At the PBEsol level, monoclinic Cu2 Hg1 S3 Se1 Si1 (No. 8) shows a directionally averaged hole effective mass (harmonic mean) of 0.410 m₀, a VRH shear modulus G of 28.57 GPa, a VRH-averaged elastic modulus E of 76.62 GPa, a Voigt-Reuss-Hill Poisson ratio ν_VRH of 0.341 and a longitudinal sound velocity vl (polycrystalline) of 4.587 km s⁻¹. At the r2SCAN level, AlB2-type MnB2 (No. 191) (at 300 K) (remark: metallic, and in good metals electrons carry most of the heat; the lattice part leaves out scattering by electrons, so may be too high) shows a carrier thermal conductivity LσT at 300 K calculated with PBEsol of 27 W/(m K), a lattice heat conductivity of 80 W/(m K), an isotopically pure lattice thermal conductivity of 92 W/(m K), a κL at 100 nm grain size of 31 W/(m K), a lattice thermal diffusivity (D_lat) of 24 mm²/s, a CV/V of 3.37 MJ/(m³ K) and a heat-capacity-weighted relative anharmonic linewidth (% of phonon frequency) of 0.46. Experimentally, it has a thermal conductivity of 10.2 W/(m K). At the r2SCAN level, YCo2GeP (I4mm) shows a free-carrier plasma energy without interband screening of 4.51 eV, a smallest principal Drude plasma energy ħω_p of 3.89 eV, a lowest plasmon energy of 18.55 eV, a total solar absorptance of an opaque surface of 50 %, a daylight transmittance of a 10 nm film of 37 % and a hyperbolic spectral bandwidth Δ(ħω) of 0.00 eV. At the r2SCAN level, orthorhombic Al6 Cu5 Ni1 (No. 65) shows a nickel 3d density of states at the Fermi energy per eV per nickel atom of 0.19, a copper 3d density of states at the Fermi energy per eV per copper atom of 0.041 and an aluminum 3p density of states at the Fermi energy per eV per aluminum atom of 0.13. According to r2SCAN, rhombohedral B6 Ca1 O18 Sn1 Sr6 (No. 148) (at 600 K) has a median mean free path Λ of thermal energy carriers of 6.7 nm, a thermal-conductivity-weighted median phonon group velocity of 2.8 km s⁻¹ and a τ_median of heat-conducting phonons of 1.9 ps. At the r2SCAN+U level, monoclinic Fe1 Mn3 O16 P4 (No. 6) (remark: without LO-TO splitting) shows a top zone-centre optical mode of 1195 1/cm. According to r2SCAN, cubic Ce1 F8 K3 (No. 221) has a L* of 24, a CIELAB a* of 16 and a CIELAB chroma C* of 16. At the r2SCAN+rVV10 level, Bi2Te3 (Pnma) shows a mdh* of 1.5 m₀, an effective density of states at the valence band edge at 300 K of 4.5e+19 cm^-3 and an energy separation between the two highest valence bands of 0.00 eV.